Simulation summary

At the DFT-PBEsol level, K2PbF4 in I4/mmm shows a unit-cell volume (Z = 2) of 306.5 Å³.
According to DFT (r2SCAN), ordered Sr<sub>0.75</sub>Ca<sub>0.25</sub>SnO<sub>3</sub> in Pm, no. 6 has a volume of the unit cell of 261.2 Å³ and a number of atoms in the cell of 20.